Simulation summary

monoclinic Fe₄Cr₂O₉ in Cc by r2SCAN+U => magnetic moment 0.00 μB/formula unit
tetragonal WCoNi₂Al₄ in P4/mmm by PBEsol (remark: another spin order may be lower) => magnetic moment 0.84 μB/formula unit
tetragonal potassium metaborate in I4̄2d by HSE06 => magnetic moment 0.00 μB/formula unit
BaSrCu2O4 in Amm2 by r2SCAN => magnetic moment 0.00 μB/formula unit
rhombohedral MgZnTe₂ in R3m by r2SCAN+rVV10 => magnetic moment 0.00 μB/formula unit
cubic HfOSe in P2₁3 by r2SCAN+rVV10 => magnetic moment 0.00 μB/formula unit
tetragonal Ba₂PtO₂ in I4/m by HSE06 => magnetic moment 0.00 μB/formula unit
monoclinic Co₄(C₂O₄)(PO₄)₂·2H₂O in P2₁/c by r2SCAN+U+rVV10 => magnetic moment 0.00 μB/formula unit
RbMgScF6 in F-43m by r2SCAN => magnetic moment 0.00 μB/formula unit
rhombohedral In₂TeSe in R3m by HSEsol => magnetic moment 0.00 μB/formula unit
orthorhombic Pr₂O₂(CO₃) in Fmm2 by r2SCAN (remark: 4f moments left out) => magnetic moment 0.00 μB/formula unit
orthorhombic Ni₂ZrS₄ in Cmmm by r2SCAN+rVV10 => magnetic moment 0.00 μB/formula unit
trigonal HfMn₃Ga₈ in P3m1 by TM (remark: another spin order may be lower) => magnetic moment 10.56 μB/formula unit
orthorhombic Na₃NdO₃ in Imma by r2SCAN (remark: 4f moments left out) => magnetic moment 0.00 μB/formula unit
cubic LiAl₃P₂S₂ in F4̄3m by r2SCAN => magnetic moment 0.00 μB/formula unit
orthorhombic ZnV₂O₄(OH)₂ in Pnma by r2SCAN+U (remark: the magnetic order is undecided) => magnetic moment 0.00 μB/formula unit
monoclinic BeGeF₄ in P2₁ by r2SCAN => magnetic moment 0.00 μB/formula unit
tetragonal NaAgC₂ in P4/mmm by r2SCAN+rVV10 => magnetic moment 0.00 μB/formula unit
orthorhombic Rh₃GaAs₂ in Pnma by r2SCAN+rVV10 => magnetic moment 0.00 μB/formula unit
orthorhombic MnSbS₂Cl in Pnma by PBE => magnetic moment 0.00 μB/formula unit
monoclinic CrFeSb₈ in C2/c by PBE (remark: another spin order may be lower) => magnetic moment 3.53 μB/formula unit
cubic TcTe₃O₈ in Ia3̄ by r2SCAN => magnetic moment 0.00 μB/formula unit
tetragonal CuMn₁₄S₁₄I in I4̄ by HSE06 => magnetic moment 0.00 μB/formula unit
CaTaWC in Amm2 by r2SCAN => magnetic moment 0.05 μB/formula unit
Li3CuS2 in Pn-3m by r2SCAN+rVV10 => magnetic moment 0.00 μB/formula unit
cubic Laves phase CePt₂ by r2SCAN => magnetic moment 1.01 μB/formula unit
NiAs-type CrSe in P63/mmc by r2SCAN+rVV10 => magnetic moment 4.0 μB/formula unit
orthorhombic MnFe₆Ni in Pmm2 by PBEsol (remark: another spin order may be lower) => magnetic moment 15.48 μB/formula unit
SrBC2I in P21 by r2SCAN => magnetic moment 0.00 μB/formula unit
triclinic (NS₂Cl₂)₂(S₂O₆) in P1̄ by r2SCAN+D4 => magnetic moment 0.00 μB/formula unit
monoclinic TiCrSi₄ in P2 by PBE => magnetic moment 0.00 μB/formula unit
monoclinic AgCd₂FeTe₄ in Cm by r2SCAN (remark: another spin order may be lower) => magnetic moment 4.40 μB/formula unit